BaBiZnF7 (P2_1/c, monoclinic) was studied in r²SCAN, where its formation energy equals -3.08 eV/atom. La5Ir2O12 (C2/m) was studied in r²SCAN, where its shear modulus equals 54 GPa and its Young's modulus equals 145 GPa. Within vdW-DF2, Y6As2SbBi3 (C2/m, monoclinic) is found to have a density of states within about 0.4 eV of the Fermi level of 0.158 states/eV per atom. La3Ni2Si3 (Cmcm, orthorhombic) was studied in r²SCAN, where its states at the Fermi level per eV per atom of its element (La 5d) equals 0.46, its states at the Fermi level per eV per atom of its element (La 4f) equals 0.065, its states at the Fermi level per eV per atom of its element (Ni 3d) equals 0.51 and its states at the Fermi level per eV per atom of its element (Si 3p) equals 0.43. Within r²SCAN, Sc2MnGe2 (P4/mbm, tetragonal) (remark: metallic, and in good metals electrons carry most of the heat) is found to have a bulk over shear modulus of 1.28, a longitudinal sound speed of 5.86 km/s, a transverse sound speed of 3.63 km/s, a mean sound speed of 4.00 km/s, a Debye temperature of 453 K and a minimum lattice thermal conductivity of 1.1 W/(m K). Within r2SCAN+U, Fe(SeO4)F (P-1, triclinic) is found to have an electron density of states mass of 14 m_e, an effective density of conduction states at 300 K of 1.3e+21 per cm³, a distance to the next conduction band of its spin of 0.00 eV, a hole mass of 4.4 m_e, a hole density of states mass of 4.0 m_e and an effective density of valence states at 300 K of 2e+20 per cm³. Within r²SCAN, a neutral vacant N site (site 2 of 4) in W3Mo5N4 (Pmm2, orthorhombic) (24 atoms per supercell) is found to have a mean outward shift of the defect site's first shell of neighbours of -0.076 Å and a largest shift of a host atom of 0.143 Å. Fe2PdMn6 (C2/m, monoclinic) was studied in SevenNet-0 (machine-learned potential) (remark: not the ground state), where its formation energy equals 0.08 eV/atom. Sc6As2P3S (C2/m) was studied in r²SCAN, where its mean Bader basin volume (Sc) equals 10.7 Å³, its mean Bader basin volume (As) equals 28.9 Å³, its mean Bader basin volume (P) equals 27.4 Å³ and its mean Bader basin volume (S) equals 26.0 Å³. Within r²SCAN, the TaRuSi (112) surface (Pnma, orthorhombic) is found to have a surface energy of 2.38 J/m2. Pbam PbZrO3(001), distorted by relaxation, on P63mc MoN(10-10) was studied in r2SCAN+rVV10 (remark: it rests on a soft mode; an idealized interface; this method failed its lab check), where its inverse interface capacitance with relaxed ions equals 1.3 m²/F and its added equivalent oxide thickness with relaxed ions equals 0.5 Å. Hf2TiN2 (C2/m, monoclinic) was studied in r²SCAN, where its volume equals 13.0 Å³/atom.